{"compound": "Ca3Sb4", "space_group": "Cmcm", "method": "r2SCAN+rVV10", "average net Bader charge per Ca atom [e]": 1.39, "average net Bader charge per Sb atom [e]": -1.05}
{"compound": "Fe2Ni3Pt", "space_group": "C2/m", "method": "r2SCAN", "average net Bader charge per Fe atom [e]": 0.61, "average net Bader charge per Ni atom [e]": -0.09, "average net Bader charge per Pt atom [e]": -0.96}
{"compound": "ScOF", "space_group": "Fddd", "method": "r2SCAN", "average net Bader charge per Sc atom [e]": 2.17, "average net Bader charge per O atom [e]": -1.36, "average net Bader charge per F atom [e]": -0.80}
{"compound": "Y2MgCo2", "space_group": "Immm", "method": "r2SCAN", "average net Bader charge per Y atom [e]": 1.42, "average net Bader charge per Mg atom [e]": 1.24, "average net Bader charge per Co atom [e]": -2.04}
{"compound": "Ba3Pd2O7", "space_group": "I4/mmm", "method": "r2SCAN", "average net Bader charge per Ba atom [e]": 1.57, "average net Bader charge per Pd atom [e]": 1.44, "average net Bader charge per O atom [e]": -1.08}
{"compound": "K2LiBaBr5", "space_group": "Cmc21", "method": "r2SCAN+rVV10", "average net Bader charge per K atom [e]": 0.84, "average net Bader charge per Li atom [e]": 0.90, "average net Bader charge per Ba atom [e]": 1.57, "average net Bader charge per Br atom [e]": -0.83}
{"compound": "Sr3AlO", "space_group": "Pm-3m", "method": "r2SCAN+rVV10", "average net Bader charge per Sr atom [e]": 1.29, "average net Bader charge per Al atom [e]": -2.30, "average net Bader charge per O atom [e]": -1.56}
{"compound": "Tc2SeS3", "space_group": "P-1", "method": "r2SCAN+rVV10", "average net Bader charge per Tc atom [e]": 0.97, "average net Bader charge per Se atom [e]": -0.39, "average net Bader charge per S atom [e]": -0.51}
{"compound": "Y5Ag4Ga", "space_group": "P4/mmm", "method": "r2SCAN", "average net Bader charge per Y atom [e]": 1.57, "average net Bader charge per Ag atom [e]": -1.57, "average net Bader charge per Ga atom [e]": -1.58}
{"compound": "Ti2Ge", "space_group": "P-62m", "method": "r2SCAN", "average net Bader charge per Ti atom [e]": 1.02, "average net Bader charge per Ge atom [e]": -2.05}
{"compound": "V2Fe2Au", "space_group": "P4/mbm", "method": "r2SCAN", "average net Bader charge per V atom [e]": 0.93, "average net Bader charge per Fe atom [e]": -0.49, "average net Bader charge per Au atom [e]": -0.89}
{"compound": "Rb2Pb3I8", "space_group": "C2/m", "method": "r2SCAN+rVV10", "average net Bader charge per Rb atom [e]": 0.84, "average net Bader charge per Pb atom [e]": 1.02, "average net Bader charge per I atom [e]": -0.59}
{"compound": "Cs3PrDy2S6", "space_group": "C2/m", "method": "r2SCAN+rVV10", "average net Bader charge per Cs atom [e]": 0.79, "average net Bader charge per Pr atom [e]": 1.97, "average net Bader charge per Dy atom [e]": 1.97, "average net Bader charge per S atom [e]": -1.38}
{"compound": "ZrPt8Al2", "space_group": "Immm", "method": "r2SCAN", "average net Bader charge per Zr atom [e]": 1.94, "average net Bader charge per Pt atom [e]": -0.79, "average net Bader charge per Al atom [e]": 2.20}
{"compound": "MoTe2O7", "space_group": "P21/c", "method": "r2SCAN", "average net Bader charge per Mo atom [e]": 2.78, "average net Bader charge per Te atom [e]": 2.50, "average net Bader charge per O atom [e]": -1.11}
{"compound": "cubic elpasolite Cs2NaYF6", "method": "r2SCAN", "average net Bader charge per Cs atom [e]": 0.91, "average net Bader charge per Na atom [e]": 0.91, "average net Bader charge per Y atom [e]": 2.35, "average net Bader charge per F atom [e]": -0.85}